DFT results

alpha-Al2O3, nearest-neighbor C_Al–Hf_Al pair by DFT-HSE06 (remark: C_Al–Hf_Al(-2) has rearranged away from the named sites; the host may rearrange around C_Al(-3)) → binding energy (isolated defects minus complex) for C_Al³⁻ + Hf_Al⁺ ⇌ (C_Al-Hf_Al)²⁻ 2.42 eV
Sc3TiSn2N2 (P3m1, No. 156) by vdW-DF-cx → computed energy gap 0.00 eV
HgBe2Te3 (Cmc21, No. 36), H_i by the study of a defect in HSE06 (with r2SCAN+rVV10's lattice and size correction) → donor level below the CBM (HSE06) 1.41 eV, HSE06 defect acceptor level above the VBM 0.42 eV, deepest defect energy level above the VBM or below the CBM, whichever is closer (DFT-HSE06) 0.42 eV, H⁺ interstitial formation energy at the valence band edge with respect to gas-phase H2 (HSE06 hybrid functional) 1.37 eV
TiCuAl2 (R-3m, No. 166) by DFT-PBEsol → K0 106 GPa
TlRuCl6 (C2/c, No. 15) by r2SCAN+rVV10 → mean atomic volume 25.7 Å³ per atom
KCaCu2Sb2 (P-3m1, No. 164) by r2SCAN+rVV10 → mean atomic volume 26.0 Å³ per atom
melt-quenched amorphous (Al2O3)0.518(Ta2O5)0.237(SiO2)0.246 by DFT-HSE06 (remark: a learned potential made the glass) → computed electronic band gap taking tail states into account 4.863 eV
monoclinic ZrO2 (P21/c, No. 14), nearest-neighbor F_O–Ga_Zr pair by PBE0 (remark: the host may rearrange around F_O–Ga_Zr(+2)) → double donor level (2+/+) above Ev 0.64 eV